Crystal	Symmetry	Functional	Result
Na₂O₂₁P₆Ta₂	P6₃/m, no. 176	r2SCAN	Bader partial charge averaged over Na sites 0.90 e; Bader partial charge averaged over Ta sites 3.18 e; Bader partial charge averaged over P sites 3.89 e; Bader partial charge averaged over O sites -1.50 e
LaPaRb₂S₄	P2/m, no. 10	r2SCAN+rVV10	Bader partial charge averaged over Rb sites 0.78 e; Bader partial charge averaged over La sites 1.85 e; Bader partial charge averaged over Pa sites 2.06 e; Bader partial charge averaged over S sites -1.37 e
AsNi₉Sb₂	P4/mmm, no. 123	r2SCAN	Bader partial charge averaged over Ni sites -0.05 e; Bader partial charge averaged over Sb sites 0.31 e; Bader partial charge averaged over As sites -0.20 e
AuMnNiPd	I-4m2, no. 119	r2SCAN	Bader partial charge averaged over Mn sites 0.95 e; Bader partial charge averaged over Ni sites 0.14 e; Bader partial charge averaged over Pd sites -0.41 e; Bader partial charge averaged over Au sites -0.69 e
Cu₃Pd₆Sn	P2₁/m, no. 11	r2SCAN	Bader partial charge averaged over Pd sites -0.27 e; Bader partial charge averaged over Cu sites 0.25 e; Bader partial charge averaged over Sn sites 0.86 e
Cu₄Sc₅Zr	P4/mmm, no. 123	r2SCAN	Bader partial charge averaged over Sc sites 1.40 e; Bader partial charge averaged over Zr sites -0.86 e; Bader partial charge averaged over Cu sites -1.54 e
Mg₁₄MnO₁₆V	P4/mmm, no. 123	r2SCAN+U	Bader partial charge averaged over Mg sites 1.74 e; Bader partial charge averaged over Mn sites 1.46 e; Bader partial charge averaged over V sites 1.45 e; Bader partial charge averaged over O sites -1.71 e
AlO₁₂Ru₂Sr₆	C2/m, no. 12	r2SCAN	Bader partial charge averaged over Sr sites 1.59 e; Bader partial charge averaged over Al sites 2.59 e; Bader partial charge averaged over Ru sites 1.95 e; Bader partial charge averaged over O sites -1.34 e
AlLa₂Ni₂Zn₃	Cm, no. 8	r2SCAN	Bader partial charge averaged over La sites 1.28 e; Bader partial charge averaged over Ni sites -1.16 e; Bader partial charge averaged over Zn sites -0.33 e; Bader partial charge averaged over Al sites 0.75 e
NH4Sn(HPO4)F	Pnma	r2SCAN+rVV10	Bader partial charge averaged over N sites -1.16 e; Bader partial charge averaged over H sites 0.54 e; Bader partial charge averaged over Sn sites 1.48 e; Bader partial charge averaged over P sites 3.87 e; Bader partial charge averaged over O sites -1.52 e; Bader partial charge averaged over F sites -0.79 e
BaCr₂S₃	Cmcm, no. 63	r2SCAN	Bader partial charge averaged over Ba sites 1.55 e; Bader partial charge averaged over Cr sites 0.99 e; Bader partial charge averaged over S sites -1.18 e
InPdSn₃	C2/m, no. 12	r2SCAN	Bader partial charge averaged over Pd sites -0.88 e; Bader partial charge averaged over In sites 0.33 e; Bader partial charge averaged over Sn sites 0.18 e
Ge₂IrLa₆	P-62m, no. 189	r2SCAN	Bader partial charge averaged over La sites 1.03 e; Bader partial charge averaged over Ir sites -2.38 e; Bader partial charge averaged over Ge sites -1.91 e
FeTi₆Zn₅	Immm, no. 71	r2SCAN	Bader partial charge averaged over Ti sites 1.15 e; Bader partial charge averaged over Fe sites -1.49 e; Bader partial charge averaged over Zn sites -1.08 e
tetragonal copper cadmium germanium selenide	-	r2SCAN	Bader partial charge averaged over Cu sites 0.42 e; Bader partial charge averaged over Cd sites 0.81 e; Bader partial charge averaged over Ge sites 0.97 e; Bader partial charge averaged over Se sites -0.65 e
CrRb₄Se₄	P4₂/nmc, no. 137	r2SCAN+rVV10	Bader partial charge averaged over Rb sites 0.80 e; Bader partial charge averaged over Cr sites 1.22 e; Bader partial charge averaged over Se sites -1.10 e